DFT results

| Crystal | Symmetry | Case | Method | Remark | Result |
|---|---|---|---|---|---|
| Ta3Si5C8 | P3m1 | N substituting for C (site 3 of 8), 3.12% N | r2SCAN meta-GGA | - | lattice parameter along the a axis 3.166 Å; c 21.67 Å; mean dopant–neighbour distance over the 4 closest atoms 1.991 Å; lattice volume change on a per-atom basis -0.344 % |
| orthorhombic SrGdSiN<sub>3</sub> | Cmce, No. 64 | - | r2SCAN meta-GGA | - | ΔH<sub>f</sub> -1.54 eV/atom |
| orthorhombic NbMo<sub>3</sub>S<sub>4</sub>Se<sub>4</sub> | Pmm2, No. 25 | Br<sub>S</sub> defect (next to 3 Mo), 1 of 16 replaced | rVV10 | - | density of states within about 0.4 eV of the Fermi energy 0.299 states/eV per atom |
| tetragonal Ca<sub>3</sub>AgSn<sub>2</sub> | P4/mmm, No. 123 | - | optB86b-vdW | doubtful: it includes the strain energy of another functional's geometry | ΔH<sub>f</sub> -0.59 eV/atom |
| Ba6P2NBr3 | C2/m | - | r2SCAN+rVV10 | - | hole band mass in a direction inclined at 4° to [100] 6.7 m_e; m<sub>h</sub>* along b 8.9 m_e; hole effective mass m<sub>h</sub>* at 4° from the (001) normal 21 m_e |
| tetragonal Ti<sub>2</sub>NbTe | P4/mmm, No. 123 | - | r2SCAN meta-GGA | metallic, and in good metals electrons carry most of the heat | Pugh ratio (K/G) 1.95; longitudinal acoustic velocity 5.59 km s⁻¹; sound velocity v<sub>T</sub> (shear mode) 3.09 km s⁻¹; average elastic wave velocity v<sub>m</sub> 3.44 km s⁻¹; Debye temperature θ<sub>D</sub> 389 K; amorphous limit of the lattice thermal conductivity 0.94 W/mK |
| tetragonal Mn<sub>2</sub>Rh<sub>2</sub>CoIrSi<sub>2</sub> | P-4m2, No. 115 | - | HSE06 hybrid DFT | - | net spin moment 1.26 μB per atom |
| trigonal Mg<sub>3</sub>Ta<sub>6</sub>O<sub>11</sub> | P-3m1, No. 164 | (01-11) face, terminated by half a plane of Mg, with Ta beneath, from the bulk band edges | r2SCAN meta-GGA | - | surface ionisation energy 2.59 eV |
| orthorhombic ZnPd<sub>2</sub>PtO<sub>6</sub> | Cmmm, No. 65 | T/K = 300 | r2SCAN meta-GGA | - | heat-carrier mean free path (median) 79 nm; median v<sub>g</sub> (heat carriers) 3.0 km s⁻¹; median phonon scattering time for heat-carrying modes 24 ps |
| c-In<sub>2</sub>O<sub>3</sub> | - | H<sub>i</sub> defect | HSE06 hybrid DFT | shallow levels aren't counted | most favorable charge state for all E<sub>F</sub> from VBM to CBM 1 e |
| tetragonal FeCuN | P4/nmm, No. 129 | pressurized to 8 GPa | DFT (PBEsol) | - | volume per atom 9.2 Å^3/atom |
| rhombohedral MgIn<sub>2</sub>Se<sub>2</sub>S<sub>2</sub> | R-3m, No. 166 | - | AFQMC on cohesion (with the RPA's size correction) | - | E<sub>coh</sub> (AFQMC) 3.589 eV/atom; correlation share of E<sub>coh</sub> 39 % |